Simulation summary

rhombohedral distrontium nitride (R-3m) by r2SCAN+rVV10 => energy barrier for interlayer sliding 0.64 meV/Å², energy barrier for interlayer sliding at the more resistant gap if two exist 0.64 meV/Å²
triclinic VS<sub>2</sub>I<sub>2</sub> (P-1) by r2SCAN+D4 => energy barrier for interlayer sliding 0.84 meV/Å²
rhombohedral bismuth sulphide (R-3m) by r2SCAN+rVV10 => energy barrier for interlayer sliding 2.07 meV/Å², energy barrier for interlayer sliding at the more resistant gap if two exist 2.07 meV/Å²